MnFeTe4 [C2/m, No. 12] by r2SCAN+rVV10 -> states at Fermi level with spin-orbit coupling 0.45 per eV per atom
NiMnO2F2 [P2/c, No. 13] by r2SCAN+U -> formation energy -2.03 eV per atom
ZnGeAsP [Cc, No. 9], Eu-on-Zn substitution (EuZn) by r2SCAN with HSE06 band edges (remark: further charges may be stable) -> emission width at 300 K (electron capture at charge +1) 0.19 eV
Cs3UCl6 [P2_1/c, No. 14] by r2SCAN+U -> shear modulus 4.1 GPa, Young's modulus 11.3 GPa, Poisson ratio 0.36, density 3.49 g/cm³, hydrostatic bulk modulus 13.0 GPa, universal anisotropy index 1.6
3C-Ag (110) on top of orthorhombic BaCu2S2 (101) by r2SCAN+rVV10 with HSE06 band edges (remark: this method failed a lab check: a barrier's change between two metals on one substrate) -> electron barrier 1.27 eV, hole barrier 0.763 eV
SiAs [C2/m, No. 12] by HSE06 -> calculated layer band gap 2.40 eV
ThP4O12 [P-1] by r2SCAN -> electrons per atom (filled shells, O 2p) 4.9, band centre from the valence band top (filled shells, O 2p) -2.76 eV
KCu2(SO4)2(OH)·H2O [Cm, No. 8] by r2SCAN -> hole mass (along b) 5.2 m_e, hole mass (at 7° from a) 6.1 m_e
NiRhZnGa [F-43m, No. 216] by r2SCAN -> nearest neighbours (Ni–Ga) 2.54 Å, nearest neighbours (Ni–Zn) 2.54 Å, nearest neighbours (Rh–Zn) 2.54 Å
In2ScAlO6 [R-3, No. 148] by r2SCAN -> lowest optical phonon at the zone centre (negative if imaginary) 107.6 cm⁻¹, mean lattice thermal conductivity at 300 K 4.934 W/(m K), lattice thermal conductivity across the c axis at 300 K 5.066 W/(m K), lattice thermal conductivity along the c axis at 300 K 4.668 W/(m K), mean lattice thermal conductivity at 300 K with a single isotope of each element 4.936 W/(m K)
MnZrO3 [P6_3cm, No. 185] by r2SCAN+U -> volume 12.2 Å³ per atom
RbNa2Au3As2 [R-3m, No. 166] by r2SCAN+rVV10 -> bulk over shear modulus 2.15, longitudinal sound speed 2.79 km/s, transverse sound speed 1.49 km/s, mean sound speed 1.67 km/s, Debye temperature 172 K, minimum lattice thermal conductivity 0.39 W/(m K)
YWB4 [Pbam, No. 55] by r2SCAN -> density 8.25 g/cm³, energy above competing phases -40 meV/atom, cohesive energy 6.77 eV/atom, states at Fermi level 0.03 per eV per atom
YB2C [Pbam, No. 55], P-on-B substitution (PB) (next to 1 B and 2 C), 1 in every 16 substituted by r2SCAN+SOC (remark: doubtful: it includes the strain energy of another functional's geometry) -> substitution energy 1.43 eV
RbAgYCl6 [C2] by r2SCAN+rVV10 -> band centre from the valence band top (filled shells, Cl 3p) -1.88 eV
SrCoPaO5 [C2/c] by r2SCAN+U -> electrons per atom (filled shells, Co 3d) 6.8, band centre from the valence band top (filled shells, Co 3d) -4.41 eV, electrons per atom (filled shells, Pa 6d) 1.6, band centre from the valence band top (filled shells, Pa 6d) -3.26 eV, electrons per atom (filled shells, Pa 5f) 1.5, band centre from the valence band top (filled shells, Pa 5f) -1.94 eV